Within r2SCAN, CaCO3 (calcium carbonate) (P6322, hexagonal) is found to have a unit-cell volume (10 atoms) of 123.9 Å³.
Within PBE, Cu2GeO2 (C2/c, monoclinic) is found to have a cell volume (Z = 4) of 267.2 Å³.
Within PBE, Pt (Fm-3m) is found to have a cell volume V (4 atoms) of 62.45 Å³.
Within TM, MoNi2Si2 (I4/mmm, tetragonal) is found to have a conventional cell volume of 122.4 Å³ and a number of atoms in the cell of 10.
Ag2HgSiTe4 (Pmn21, orthorhombic) was studied in LDA, where its unit cell volume equals 481.4 Å³, its number of formula units Z equals 2 and its volume per atom equals 30.09 Å³.
CaMgSnS4 (Pmc21) was studied in r²SCAN+rVV10, where its cell volume equals 573.2 Å³ and its number of formula units Z equals 4.
FeV2W (P4/mmm, tetragonal) was studied in PBEsol, where its unit cell volume (Z = 1) equals 51.36 Å³.
Co3CuDy3 (Cmcm, orthorhombic) was studied in r2SCAN, where its unit cell volume equals 513.5 Å³ and its number of formula units Z equals 4.
CdTe2Zn (P-4m2, tetragonal) was studied in PBEsol+D3(BJ), where its cell volume equals 119.4 Å³ and its number of atoms in the cell equals 4.
Within PET-MAD-S 1.6 (machine-learned potential), AsGa2Sb (P3m1, trigonal) is found to have a unit-cell volume of 310.0 Å³ and a number of atoms in the cell of 12.
Within r2SCAN, Sr3Sc2Ge3O12 (Ia-3d) is found to have a cell volume of 2102 Å³, a number of atoms in the cell of 160 and a volume per atom of 13.14 Å³.
Within PET-MAD-S 1.6 (machine-learned potential), K2LiInAs2 (Cmce) is found to have a unit cell volume of 1280 Å³ and a number of atoms in the cell of 48.